compound  space group  theory  result
MnPt<sub>2</sub>Zn  #123  r²SCAN  worst-axis resistivity scaling figure of merit ρ<sub>0</sub> × λ 17.0 ×10⁻¹⁶ Ω m²
Y<sub>8</sub>In<sub>2</sub>Ga  #12  r²SCAN  worst-axis resistivity scaling figure of merit ρ<sub>0</sub> × λ 48.6 ×10⁻¹⁶ Ω m²; transport spin polarization P<sub>t</sub> -3 %
Ba<sub>2</sub>Ag<sub>6</sub>In  #164  r²SCAN  worst-axis resistivity scaling figure of merit ρ<sub>0</sub> × λ 21.4 ×10⁻¹⁶ Ω m²
ordered Hf<sub>0.75</sub>Ti<sub>0.25</sub>Zn  #123  r²SCAN  worst-axis resistivity scaling figure of merit ρ<sub>0</sub> × λ 46.3 ×10⁻¹⁶ Ω m²
BaNiCuSb2  I-4m2  r²SCAN  worst-axis resistivity scaling figure of merit ρ<sub>0</sub> × λ 29.1 ×10⁻¹⁶ Ω m²
Ca<sub>2</sub>GaN  #63  r²SCAN  worst-axis resistivity scaling figure of merit ρ<sub>0</sub> × λ 119 ×10⁻¹⁶ Ω m²
Sr<sub>5</sub>In<sub>2</sub>  #72  r²SCAN  worst-axis resistivity scaling figure of merit ρ<sub>0</sub> × λ 557 ×10⁻¹⁶ Ω m²
YMg7  I4/mmm  r²SCAN  worst-axis resistivity scaling figure of merit ρ<sub>0</sub> × λ 22.2 ×10⁻¹⁶ Ω m²
Sc4Pd5Cu  P4/mmm  r²SCAN  worst-axis resistivity scaling figure of merit ρ<sub>0</sub> × λ 10.4 ×10⁻¹⁶ Ω m²
Eu<sub>2</sub>Os<sub>3</sub>B<sub>5</sub>  #5  r²SCAN  worst-axis resistivity scaling figure of merit ρ<sub>0</sub> × λ 50.3 ×10⁻¹⁶ Ω m²
Zr2PdCu  P4/mmm  r²SCAN  worst-axis resistivity scaling figure of merit ρ<sub>0</sub> × λ 11.2 ×10⁻¹⁶ Ω m²
La<sub>5</sub>Ga<sub>2</sub>  #72  r²SCAN  worst-axis resistivity scaling figure of merit ρ<sub>0</sub> × λ 32.8 ×10⁻¹⁶ Ω m²
La<sub>2</sub>GaSi<sub>2</sub>  #71  r²SCAN  worst-axis resistivity scaling figure of merit ρ<sub>0</sub> × λ 25.2 ×10⁻¹⁶ Ω m²
SrPt2Sn2  C2/m  r²SCAN  worst-axis resistivity scaling figure of merit ρ<sub>0</sub> × λ 20.9 ×10⁻¹⁶ Ω m²
HfPtAu<sub>2</sub>  #59  r²SCAN  worst-axis resistivity scaling figure of merit ρ<sub>0</sub> × λ 24.3 ×10⁻¹⁶ Ω m²
LaAg  #63  r²SCAN  worst-axis resistivity scaling figure of merit ρ<sub>0</sub> × λ 18.0 ×10⁻¹⁶ Ω m²; transport spin polarization P<sub>t</sub> -10 %